monoclinic indium disilicate (space group P2₁/c)
functional: r2SCANh
unit cell volume: 517.9 Å³
number of atoms in the cell: 44
volume per atom: 11.77 Å³

Cs2Pb2S3 (space group R-3m)
functional: r2SCAN+rVV10
unit cell volume (hexagonal axes): 849.0 Å³
number of formula units Z: 3

orthorhombic AgI₃Li₂ (space group Cmc2₁)
functional: optB88-vdW
unit cell volume (Z = 4): 822.4 Å³
volume per atom: 34.27 Å³

hexagonal MoSe₄W (space group P-6m2)
functional: PBE+D3(BJ)
volume of the conventional unit cell (6 atoms): 118.8 Å³

trigonal CdCs₃F₉Hg₂ (space group P-3m1)
functional: DFT-r2SCAN
cell volume V: 282.3 Å³
number of atoms in the cell: 15

triclinic NbO₁₂Sn₂Ta₃ (space group P1)
functional: r2SCAN+D3(BJ)
conventional cell volume: 231.2 Å³
number of formula units Z: 1
volume per atom: 12.85 Å³

Hf2ZrTi3N6 (space group C2/m)
functional: PET-MAD-S 1.6 (machine-learned potential)
unit-cell volume (24 atoms): 256.6 Å³

trigonal Ag₂CaTe₂ (space group P-3m1)
functional: DFT-r2SCAN
unit cell volume (5 atoms): 138.1 Å³
volume per atom: 27.61 Å³

tetragonal NiRhSc₂ (space group P4/mmm)
functional: HISS
conventional cell volume (4 atoms): 64.18 Å³

hexagonal BSn₃Zr₅ (space group P6₃/mcm)
functional: DFT-r2SCAN
unit cell volume (18 atoms): 369.3 Å³

monoclinic Ag₅Ba₂LaSe₆ (space group C2/m)
functional: r2SCAN+rVV10
unit cell volume (Z = 2): 726.3 Å³

tetragonal spinel CuO₄Rh₂
functional: DFT-r2SCAN
volume of the unit cell: 304.6 Å³
number of formula units Z: 4